Simulation summary

## hexagonal KNaLiAs (space group P63mc)
HSE06 results
lattice thermal conductivity in its best direction at 300 K by the Boltzmann equation in HSE06: 2.00 W/(m K)

## monoclinic Li3TaO4 (space group P2/c)
HSE06 results
lattice thermal conductivity in its best direction at 300 K by the Boltzmann equation in HSE06: 3.09 W/(m K)

## tetragonal B2AsP (space group I-42d), temperature: 300
HSE06 results
lattice thermal conductivity in its best direction at 300 K by the Boltzmann equation in HSE06: 298.38 W/(m K)
mean lattice thermal conductivity with one isotope of each element at 300 K by the Boltzmann equation in HSE06: 312.17 W/(m K)
share of the heat-carrying phonons' scattering that is by four-phonon collisions at 300 K by the Boltzmann equation in HSE06: 3.4 %
free path beyond which half of the heat is carried at 300 K by the Boltzmann equation in HSE06: 811.7 nm
lattice thermal conductivity along a at 300 K by the Boltzmann equation in HSE06: 298.38 W/(m K)
lattice thermal conductivity along b at 300 K by the Boltzmann equation in HSE06: 298.38 W/(m K)

## NaCuO2 (space group C2/m), temperature: 300
HSE06 results
lattice thermal conductivity in its best direction at 300 K by the Boltzmann equation in HSE06: 37.98 W/(m K)
mean lattice thermal conductivity with one isotope of each element at 300 K by the Boltzmann equation in HSE06: 16.73 W/(m K)
share of the heat-carrying phonons' scattering that is by four-phonon collisions at 300 K by the Boltzmann equation in HSE06: 17.4 %
free path beyond which half of the heat is carried at 300 K by the Boltzmann equation in HSE06: 19.6 nm
lattice thermal conductivity along a at 300 K by the Boltzmann equation in HSE06: 4.86 W/(m K)
lattice thermal conductivity along b at 300 K by the Boltzmann equation in HSE06: 37.98 W/(m K)